{"compound": "monoclinic CsKAuP", "space_group": "No. 11", "method": "r²SCAN+rVV10", "magnitude of the K quadrupole coupling constant [MHz]": 1.15, "highest K NQR frequency [MHz]": 0.578, "electric field gradient (EFG) Vzz at phosphorus nuclei [×10²¹ V/m²]": -3.47, "asymmetry parameter of the electric field gradient at P": 0.31}
{"compound": "trigonal Mg16GeTe18", "space_group": "No. 143", "method": "r²SCAN+rVV10", "mass per unit volume [g cm⁻³]": 3.90}
{"compound": "tetragonal MgFe2Ir4Al", "space_group": "No. 99", "method": "DFT (r2SCAN)", "formation energy [eV/atom]": -0.47}
{"compound": "monoclinic C3H4N6O", "space_group": "No. 14", "method": "r²SCAN+rVV10", "average atomic basin volume of carbon from Bader analysis [Å^3]": 7.0, "average atomic basin volume of hydrogen from Bader analysis [Å^3]": 6.0, "average atomic basin volume of oxygen from Bader analysis [Å^3]": 15.5, "average atomic basin volume of nitrogen from Bader analysis [Å^3]": 12.0}